## R-3 MgTiO3(01-12)/I-42m Cu2CdSnTe4(101) interface
r2SCAN+rVV10 with HSE06 band edges results
valence offset (film less substrate): -3.59 eV
conduction offset (film less substrate): 1.17 eV

## Hf3Zr3FeBi2 (space group P-62m), Ta substituting for Zr, 16.7% Ta
DFT-r2SCAN results
lattice constant a: 7.843 Å
lattice constant c: 3.621 Å
mean distance from the doped site to its 13 nearest neighbours: 3.234 Å
change in volume per atom: -1.506 %

## PuNa2F6 (space group Immm, orthorhombic)
DFT-r2SCAN results
hole mass (along b): 3.8 m_e
hole mass (along a): 21 m_e

## CdNaRbTe2 (space group I-4m2, tetragonal)
r2SCAN+rVV10 results
energy above hull: 10 meV/atom
cohesive energy: 2.61 eV/atom
density: 4.64 g/cm³
formation energy with spin-orbit coupling: -0.949 eV/atom

## Ca10Cs5Br2Cl2F21 (space group C2, monoclinic)
DFT-r2SCAN results
magnetic moment: 0.0 μB per atom

## RbZn2Se2O7H (space group P-1, triclinic)
DFT-r2SCAN results
elastic constant (C11): 39.0 GPa
elastic constant (C12): 14.2 GPa
elastic constant (C13): 17.9 GPa
elastic constant (C22): 37.1 GPa
elastic constant (C23): 18.0 GPa
elastic constant (C33): 47.8 GPa

## CuSrAsSe3 (space group P2_1/m, monoclinic)
DFT-r2SCAN results
calculated least direct gap: 0.14 eV

## 6H-Ru2NiBa3O9
r2SCAN+U results
hole mass (in the ab plane): 4.3 m_e

## Fm-3m Xe(111)/P-3m1 CaMg2As2(0001) stack
r2SCAN+rVV10 results
work of separation: 0.172 J/m²
shortest distance across: 3.37 Å
interface dipole: -0.867 eV

## CuSrLiGeSe4 (space group I-4, tetragonal)
r2SCAN+rVV10 results
magnetic moment: 0.0 μB per atom

## RbCs2AsO4 (space group Imm2, orthorhombic)
DFT-r2SCAN results
electron mass (along b): 0.45 m_e
electron mass (along c): 0.48 m_e
electron mass (along a): 0.50 m_e

## CuLiK3SiAs3 (space group P-6, hexagonal)
r2SCAN+rVV10 results
magnetic moment: 0.0 μB per atom

## CoCaSi4O10 (space group Ccce, orthorhombic)
r2SCAN+U results
rms displacement at 298 K (Ca, a): 0.095 Å
rms displacement at 298 K (Ca, b): 0.094 Å
rms displacement at 298 K (Ca, c): 0.097 Å
rms displacement at 298 K (Co, a): 0.074 Å
rms displacement at 298 K (Co, b): 0.072 Å
rms displacement at 298 K (Co, c): 0.109 Å

## half-Heusler ZnLiP
B3LYP results
calculated least direct gap: 2.55 eV

## InAlPAs (space group R3m)
DFT-r2SCAN results
lowest optical phonon at the zone centre (negative if imaginary): 65.07 cm⁻¹
mean lattice thermal conductivity at 300 K: 38.66 W/(m K)
lattice thermal conductivity across the c axis at 300 K: 41.19 W/(m K)
lattice thermal conductivity along the c axis at 300 K: 33.59 W/(m K)
mean lattice thermal conductivity at 300 K with a single isotope of each element: 38.76 W/(m K)

## HfZnO3 (space group R3c, rhombohedral)
DFT-HSE06 results
calculated band gap: 5.4 eV

## Mg(IO3)2 (space group P21)
DFT-r2SCAN results
electron Frohlich coupling: 3.01
electron polaron binding: 197 meV
hole Frohlich coupling: 4.51
hole polaron binding: 302 meV

## Sc2Se2S (space group C2/m)
DFT-r2SCAN results
formation energy: -2.0 eV per atom

## Sr3In5 (space group Cmcm)
DFT-r2SCAN results
electron phonon coupling lambda: 0.23
three lowest branches share of lambda: 9 %
superconducting temperature: 0.00 K
superconducting temperature anisotropic: 0.00 K
Sommerfeld coefficient with phonon enhancement: 6.7 mJ/(K² mol of formula units)
states of both spins at Fermi level: 0.29 per eV per atom

## CaP3 (space group P-1, triclinic), p-type transport
r2SCAN + spin-orbit coupling results
remark: The undoped crystal's own electrons and holes change the coefficient by 10 μV/K or more up to 10¹⁹ per cm³ at 300 K, up to 10²⁰ at 600 K and up to 10²⁰ at 900 K, and the second set's often at heavier doping and lower temperature too. Those values, of which some even have their sign reversed, hang on the gap, and on giving electrons and holes the same relaxation time. r2SCAN usually makes a gap too narrow. HSE06 gives these bands a gap of 0.33 eV
Seebeck coefficient at 900 K (doping 1e+18 per cm³): -3 μV/K
Seebeck coefficient at 900 K (doping 1e+19 per cm³): 23 μV/K
Seebeck coefficient at 900 K (doping 1e+20 per cm³): 156 μV/K
Seebeck coefficient at 900 K (doping 1e+21 per cm³): 80 μV/K

## Co8W2NbTa (space group P3m1, trigonal)
DFT-r2SCAN results
lattice constant a: 4.673 Å
lattice constant c: 7.633 Å
density: 12.80 g/cm³
mean distance to the nearest neighbour: 2.455 Å
shortest distance from Ta to its first shell of neighbours: 2.726 Å
longest distance from Ta to its first shell of neighbours: 2.891 Å

## W2ErLiO8 (space group P2/c, monoclinic), at a temperature of 300 K
DFT-r2SCAN results
cubic forces at classical thermal displacements percent of harmonic: 14
four phonon percent of heat carrying phonons scattering: 10
tunnelling percent of conductivity: 26

## Nb3O7F (space group Pnma, orthorhombic)
DFT-r2SCAN results
energy above hull: 28 meV/atom
cohesive energy: 6.58 eV/atom
density: 4.37 g/cm³
experiment: Nb3O7F (orthorhombic, Cmmm): density 4.37 g/cm³ (calculated from X-ray cell)

## Ni (space group Pm-3n, cubic)
DFT-r2SCAN results
density: 9.070 g/cm³
mean distance to the nearest neighbour: 2.272 Å
lattice constant a: 4.413 Å
mean distance from the Ni site to its first shell of neighbours: 2.543 Å
experiment: Ni (cubic, Fm-3m): density 8.9 g/cm³ (293 K)

## PdMnO4 (space group C2/m, monoclinic)
r2SCAN+U+rVV10 results
bulk over shear modulus: 1.54
longitudinal sound speed: 5.02 km/s
transverse sound speed: 2.96 km/s
mean sound speed: 3.28 km/s
Debye temperature: 441 K
minimum lattice thermal conductivity: 1.2 W/(m K)

## SrCaV2O6 (space group Pmc21)
r2SCAN+U shifted to the HSE06 gap results
refractive index at 589 nm (along a): 2.48
refractive index at 589 nm (along b): 2.88
refractive index at 589 nm (along c): 2.95

## K2RbTeH (space group P4/mmm, tetragonal), substitutional arsenic impurity at the tellurium site (As_Te), substituted fraction x = 1/8
revPBE0 results
remark: doubtful
calculated widest gap near the Fermi level: 2.006 eV

## TaAgSb2Te6 (space group P-1, triclinic)
r2SCAN+rVV10 results
density: 7.18 g/cm³
energy above competing phases: 48 meV/atom
cohesive energy: 3.37 eV/atom
states at Fermi level: 0.17 per eV per atom

## VCd2Cl6 (space group R-3, rhombohedral)
r2SCAN+U+rVV10 shifted to the HSE06 gap results
refractive index at long wavelengths: 1.88
electronic permittivity: 3.52
refractive index at 589 nm: 1.92
birefringence at long wavelengths: 0.004
birefringence at 589 nm: 0.006
Abbe number: 29

## Pd5BH4 (space group I4, tetragonal)
DFT-r2SCAN results
magnetic moment: 0.0 μB per atom

## Ni2ZrGe3 (space group I4/mmm, tetragonal)
DFT-r2SCAN results
absorption of a small sphere in water (400 to 700 nm): 12 μm²/μm³
absorption of a small sphere in water (700 to 1350 nm): 4.2 μm²/μm³

## Pt3Ba2 (space group C2/c, monoclinic)
DFT-PBEsol results
density of states within about 0.4 eV of the Fermi level: 0.378 states/eV per atom